At the r²SCAN+rVV10 level, CuGaGeP3 in P2 shows a calculated band gap Eg of 0.00 eV.

At the r²SCAN level, Ca3Pd4Sc in P4/mmm shows a calculated band gap Eg of 0.00 eV.

According to HSE, F8K2PaTl in I-4m2 has a calculated band gap Eg of 4.50 eV.

At the HSE level, BaTeSe in Imm2 shows a calculated band gap Eg of 0.00 eV.

At the r²SCAN+U level, LaO7Ti3 in P21/m shows a calculated band gap Eg of 0.73 eV.

According to HSEsol, S2Te2TiW in P-6m2 (+1% uniaxial strain parallel to [11-20]) has a calculated band gap Eg of 0.00 eV.

According to r²SCAN, CuInPd2 in I4/mmm has a calculated band gap Eg of 0.00 eV.

According to HSEsol, the (100) surface plane of CuO6Ta2 in P-1 (film 3.6 angstroms in thickness) (remark: not the ground state) has a calculated band gap Eg of 3.14 eV. Experimentally, bulk CuO6Ta2 (phase not stated) has a band gap of 2.4 eV.